Calculated properties

MoNi2Si3 (space group No. 26); r2SCAN; unscreened plasma energy of free electrons 3.47 eV; least unscreened plasma energy over polarisations 1.65 eV; lowest plasmon 20.91 eV; sunlight absorbed by an opaque piece 52 %; daylight through a 10 nm film 26 %; width of hyperbolic range 0.33 eV
Zr3IrAl3Si2 (space group P-62m); r2SCAN; unscreened plasma energy of free electrons 2.79 eV; least unscreened plasma energy over polarisations 1.95 eV; lowest plasmon 18.02 eV; sunlight absorbed by an opaque piece 46 %; daylight through a 10 nm film 22 %; width of hyperbolic range 0.00 eV
Os2Tb (space group No. 194); r2SCAN; unscreened plasma energy of free electrons 4.05 eV; least unscreened plasma energy over polarisations 3.89 eV; lowest plasmon 8.72 eV; plasmonic quality −ε1/ε2 at 633 nm 0.08; sunlight absorbed by an opaque piece 37 %; daylight through a 10 nm film 16 %
Sr2Ni3PdGe4 (space group P-4m2); r2SCAN; unscreened plasma energy of free electrons 4.66 eV; least unscreened plasma energy over polarisations 3.23 eV; lowest plasmon 14.43 eV; plasmonic quality −ε1/ε2 at 633 nm 0.71; sunlight absorbed by an opaque piece 36 %; daylight through a 10 nm film 42 %
Al5CrLa (space group No. 123); r2SCAN; unscreened plasma energy of free electrons 3.24 eV; least unscreened plasma energy over polarisations 1.83 eV; lowest plasmon 14.40 eV; plasmonic quality −ε1/ε2 at 633 nm 0.15; sunlight absorbed by an opaque piece 38 %; daylight through a 10 nm film 17 %
Ca5Ir2Zn5 (space group No. 12); r2SCAN; unscreened plasma energy of free electrons 3.14 eV; least unscreened plasma energy over polarisations 2.62 eV; lowest plasmon 10.91 eV; plasmonic quality −ε1/ε2 at 633 nm 0.35; sunlight absorbed by an opaque piece 39 %; daylight through a 10 nm film 36 %
Pd4Pt3 (space group C2/m); r2SCAN; unscreened plasma energy of free electrons 5.31 eV; least unscreened plasma energy over polarisations 4.42 eV; plasmonic quality −ε1/ε2 at 633 nm 0.95; sunlight absorbed by an opaque piece 22 %; daylight through a 10 nm film 19 %; width of hyperbolic range 0.00 eV
LaSn7Y2 (space group No. 65); r2SCAN; unscreened plasma energy of free electrons 4.29 eV; least unscreened plasma energy over polarisations 3.18 eV; lowest plasmon 13.83 eV; plasmonic quality −ε1/ε2 at 633 nm 0.42; sunlight absorbed by an opaque piece 31 %; daylight through a 10 nm film 18 %
CaNi5Sc4 (space group No. 123); r2SCAN; unscreened plasma energy of free electrons 5.07 eV; least unscreened plasma energy over polarisations 3.63 eV; lowest plasmon 12.81 eV; plasmonic quality −ε1/ε2 at 633 nm 0.35; sunlight absorbed by an opaque piece 39 %; daylight through a 10 nm film 48 %
CaGaRh3Sn (space group No. 187); r2SCAN; unscreened plasma energy of free electrons 5.17 eV; least unscreened plasma energy over polarisations 2.88 eV; lowest plasmon 12.41 eV; plasmonic quality −ε1/ε2 at 633 nm 0.38; sunlight absorbed by an opaque piece 37 %; daylight through a 10 nm film 33 %
B4RhSc (space group No. 65); r2SCAN; unscreened plasma energy of free electrons 3.87 eV; least unscreened plasma energy over polarisations 3.37 eV; lowest plasmon 22.27 eV; sunlight absorbed by an opaque piece 51 %; daylight through a 10 nm film 24 %; width of hyperbolic range 0.00 eV
YSc2CBi (space group P4/mmm); r2SCAN; unscreened plasma energy of free electrons 4.22 eV; least unscreened plasma energy over polarisations 4.16 eV; lowest plasmon 15.03 eV; sunlight absorbed by an opaque piece 53 %; daylight through a 10 nm film 48 %; width of hyperbolic range 0.00 eV
FePd2 (space group No. 139); r2SCAN; unscreened plasma energy of free electrons 5.96 eV; least unscreened plasma energy over polarisations 5.81 eV; plasmonic quality −ε1/ε2 at 633 nm 0.12; sunlight absorbed by an opaque piece 34 %; daylight through a 10 nm film 19 %; width of hyperbolic range 0.00 eV
Al3Mg2Sn (space group No. 166); r2SCAN; unscreened plasma energy of free electrons 7.54 eV; least unscreened plasma energy over polarisations 7.11 eV; lowest plasmon 13.69 eV; plasmonic quality −ε1/ε2 at 633 nm 0.88; sunlight absorbed by an opaque piece 19 %; daylight through a 10 nm film 10 %
Rh4Si3P (space group Pm); r2SCAN; unscreened plasma energy of free electrons 3.45 eV; least unscreened plasma energy over polarisations 1.74 eV; lowest plasmon 21.04 eV; sunlight absorbed by an opaque piece 55 %; daylight through a 10 nm film 23 %; width of hyperbolic range 0.51 eV
Zr10CuSn7 (space group P-31m); r2SCAN; unscreened plasma energy of free electrons 2.48 eV; least unscreened plasma energy over polarisations 1.79 eV; lowest plasmon 16.08 eV; sunlight absorbed by an opaque piece 49 %; daylight through a 10 nm film 25 %; width of hyperbolic range 0.00 eV
Ti2NbRu3 (space group P4/mmm); r2SCAN; unscreened plasma energy of free electrons 4.00 eV; least unscreened plasma energy over polarisations 2.80 eV; lowest plasmon 10.82 eV; sunlight absorbed by an opaque piece 41 %; daylight through a 10 nm film 11 %; width of hyperbolic range 0.00 eV
SbSe4Ta (space group No. 12); r2SCAN+rVV10; unscreened plasma energy of free electrons 1.93 eV; least unscreened plasma energy over polarisations 0.67 eV; lowest plasmon 19.01 eV; sunlight absorbed by an opaque piece 59 %; width of hyperbolic range 0.02 eV
IrTe4Ti (space group No. 10); r2SCAN+rVV10; unscreened plasma energy of free electrons 2.57 eV; least unscreened plasma energy over polarisations 1.24 eV; lowest plasmon 18.33 eV; sunlight absorbed by an opaque piece 57 %; daylight through a 10 nm film 33 %; width of hyperbolic range 0.23 eV
Au4Ca5Rh (space group No. 123); r2SCAN; unscreened plasma energy of free electrons 5.52 eV; least unscreened plasma energy over polarisations 5.38 eV; lowest plasmon 10.86 eV; plasmonic quality −ε1/ε2 at 633 nm 1.1; sunlight absorbed by an opaque piece 31 %; daylight through a 10 nm film 49 %
LaPdZn2Ga (space group Imm2); r2SCAN; unscreened plasma energy of free electrons 4.38 eV; least unscreened plasma energy over polarisations 4.21 eV; lowest plasmon 12.42 eV; plasmonic quality −ε1/ε2 at 633 nm 0.64; sunlight absorbed by an opaque piece 36 %; daylight through a 10 nm film 33 %
GaNb5Ta2 (space group No. 139); r2SCAN; unscreened plasma energy of free electrons 4.40 eV; least unscreened plasma energy over polarisations 3.78 eV; lowest plasmon 20.71 eV; plasmonic quality −ε1/ε2 at 633 nm 0.51; sunlight absorbed by an opaque piece 34 %; daylight through a 10 nm film 22 %
AgSn (space group No. 194); r2SCAN; unscreened plasma energy of free electrons 7.76 eV; least unscreened plasma energy over polarisations 7.16 eV; lowest plasmon 5.24 eV; plasmonic quality −ε1/ε2 at 633 nm 1.9; sunlight absorbed by an opaque piece 17 %; daylight through a 10 nm film 22 %
Ga2IrMg8 (space group No. 12); r2SCAN; unscreened plasma energy of free electrons 4.94 eV; least unscreened plasma energy over polarisations 4.59 eV; lowest plasmon 12.64 eV; plasmonic quality −ε1/ε2 at 633 nm 0.34; sunlight absorbed by an opaque piece 33 %; daylight through a 10 nm film 16 %